Simulation summary

Formula & Space group & Case & Method & Remark & Result & experimental value \\
\hline
Sr6YAl(BO3)6 & R-3 & - & r2SCAN & - & mean phonon frequency (Sr) 138 cm-1; mean phonon frequency (Y) 188 cm-1; mean phonon frequency (Al) 406 cm-1; mean phonon frequency (B) 904 cm-1; mean phonon frequency (O) 478 cm-1 & - \\
Al$_{12}$Cu$_7$Sr$_2$ & P-3 & - & r2SCAN & - & interband ε2 (0.5 eV) 113; interband ε2 (0.75 eV) 66; interband ε2 (1 eV) 48; interband ε2 (1.25 eV) 37; interband ε2 (1.5 eV) 29; interband ε2 (2 eV) 27 & - \\
VCr$_2$S$_4$ & Cm & - & HSE06 & - & electronic permittivity 11.1; refractive index 3.33; birefringence 0.319; reflectance below the gap 0.290; electronic polarisability 21.3 Å³ per formula unit & - \\
Ba$_2$SnO$_4$ (001) covered by NbIr (100) & - & - & r2SCAN+rVV10 & - & shortest distance across 1.99 Å; interface dipole 3.20 eV & - \\
SnPbMg$_2$Se$_4$ & P2/m & - & PBEsol & - & lowest optical phonon at the zone centre (negative if imaginary) 47.10 cm⁻¹; mean lattice thermal conductivity at 300 K 1.464 W/(m K); mean lattice thermal conductivity at 300 K with a single isotope of each element 1.470 W/(m K) & - \\
MgCd3S4 & P-43m & - & r2SCAN & without LO-TO splitting & top optical phonon 331 cm⁻¹ & - \\
HgCd$_2$BeMg$_2$Se$_6$ & Pm & - & PBEsol & - & volume 25 Å³ per atom & - \\
La$_3$BO$_3$N$_2$ & Pnma & CB electrons & HSE06 + SOC & - & Seebeck coefficient at 900 K (doping 1e+18 per cm³) -572 μV/K; Seebeck coefficient at 900 K (doping 1e+19 per cm³) -375 μV/K; Seebeck coefficient at 900 K (doping 1e+20 per cm³) -186 μV/K & - \\
PdRaF$_6$ & R-3m & - & r2SCAN & - & mean Bader basin volume (Ra) 26.4 Å³; mean Bader basin volume (Pd) 10.4 Å³; mean Bader basin volume (F) 14.3 Å³ & - \\
Ca$_2$SnO$_4$ (dicalcium stannate) & Pbam & - & HSE06 & - & calculated widest gap near the Fermi level 4.545 eV; calculated gap between filled and empty levels 4.545 eV & band gap = 5.05 eV \\
Al$_3$Co$_4$Ti & I4/mmm & - & PBEsol & - & lattice constant a 4.028 Å; lattice constant c 11.43 Å; density 6.526 g/cm³; mean distance to the nearest neighbour 2.460 Å & - \\
Zn$_4$AgMg$_5$ & P4/mmm & - & r2SCAN & - & electrons per atom (filled shells, Ag 4d) 9.9; band centre from the Fermi level (filled shells, Ag 4d) -5.58 eV; electrons per atom (filled shells, Zn 3d) 10; band centre from the Fermi level (filled shells, Zn 3d) -7.71 eV & - \\
ZrRb$_2$Cl$_4$Br$_2$ & C2/m & (010) surface, d$_{slab}$ = 14.5 Å & r2SCAN & - & surface electron affinity 3.7 eV & - \\
BiTaO$_4$ (bismuth orthotantalate) & P-1 & at T = 300 K & r2SCAN & - & lattice thermal conductivity (a) 2.0 W/(m K); lattice thermal conductivity (b) 1.8 W/(m K); lattice thermal conductivity (c) 2.4 W/(m K) & - \\
NS & P21/c & at 3 GPa & rVV10 & doubtful: a label or description may not fit the structure that was computed & calculated smallest direct gap 2.073 eV & - \\
Sn$_3$Fe$_2$Mn & Cmmm & - & r2SCAN & - & field gradient Vzz (Mn) 5.63 ×10²¹ V/m²; field gradient's asymmetry (Mn) 0.77; quadrupole coupling size (Mn) 44.9 MHz; highest NQR line (Mn) 12.3 MHz; field gradient Vzz (Fe) -5.92 ×10²¹ V/m²; field gradient's asymmetry (Fe) 0.42 & - \\
Tl$_3$TaSe$_4$ (thallium tantalum selenide) & I-43m & - & r2SCAN & - & powder d 11.1 pm/V; largest d with pump and harmonic polarised alike 15.2 pm/V; refractive index 2.69; Miller ratio 0.046 pm/V & - \\
Ga$_2$AgMg$_2$ & P4/mbm & - & r2SCAN & - & field gradient Vzz (Mg) 0.74 ×10²¹ V/m²; field gradient's asymmetry (Mg) 0.13; quadrupole coupling size (Mg) 3.55 MHz; highest NQR line (Mg) 1.06 MHz; field gradient Vzz (Ag) 9.94 ×10²¹ V/m²; field gradient's asymmetry (Ag) 0.00 & - \\
Ca$_2$NF (calcium nitride fluoride) & Fd-3m & $\mathrm{O_{F}}$ center & HSE06 & further charges may be stable & transition level above valence band (0/-1) 0.62 eV; transition level below conduction band (0/-1) 2.38 eV & - \\
Zn$_4$Ag$_3$Rh & P4/mmm & - & r2SCAN & - & unscreened plasma energy of free electrons 6.91 eV; least unscreened plasma energy over polarisations 6.01 eV; lowest plasmon 11.29 eV; plasmonic quality −ε1/ε2 at 633 nm 1.5; sunlight absorbed by an opaque piece 25 %; daylight through a 10 nm film 38 % & - \\
Zr$_7$Li$_2$N$_{10}$ & C2/m & - & r2SCAN & - & energy of formation -1.7 eV per atom & - \\
InMnFrF$_6$ & Imma & - & r2SCAN+U & - & sizes of spin moments (with spin-orbit coupling, Mn) 4.20 μB & - \\
Al$_3$Sc$_5$Ca & P6$_3$/mcm & - & r2SCAN & - & mean field temperature 132 K; Curie Weiss temperature 132 K; magnon bandwidth 181 meV & - \\
Al$_6$WGe & Pm-3 & - & r2SCAN & - & unscreened plasma energy of free electrons 3.43 eV; lowest plasmon 17.79 eV; sunlight absorbed by an opaque piece 42 %; daylight through a 10 nm film 13 %; mean interband ε2 from 800 to 2500 nm 25 & - \\
Mo$_3$Nb$_2$ & R-3m & - & PBEsol & - & bulk modulus 240 GPa & - \\
La$_6$SbP$_2$S$_3$ & C2/m & - & r2SCAN+rVV10 & - & mean Bader charge (La) 1.63 e; mean Bader charge (Sb) -1.61 e; mean Bader charge (P) -1.84 e; mean Bader charge (S) -1.49 e & - \\
spinel Cu$_2$GeO$_4$ & I4$_1$/amd & - & r2SCAN & - & vibrational free energy (50 K) 68 meV/atom; vibrational free energy (100 K) 67 meV/atom; vibrational free energy (200 K) 58 meV/atom; vibrational free energy (298 K) 41 meV/atom; vibrational free energy (600 K) -44 meV/atom; vibrational free energy (1000 K) -213 meV/atom & - \\
Ni$_3$Co$_2$As$_2$ & Ibam & - & r2SCAN & - & energy of formation -0.1 eV per atom & - \\
Pt$_2$NiTa & I4/mmm & (213) surface, spin polarization neglected & r2SCAN & - & work function 4.9 eV & - \\
lithium niobate-type zinc metagermanate & - & - & HSE06 & - & energy of formation -1.6 eV per atom & - \\
MgSeO$_4$ (magnesium selenate) & I-4 & $\mathrm{As_{O}}$ center, site fraction 1/16 & r2SCAN & - & net spin moment of the cell 1 μB; largest spin moment on one atom 0.460 μB & - \\
AgI$_3$O$_9$Pd & P-1 & - & r2SCAN & - & calculated band gap 1.9 eV & - \\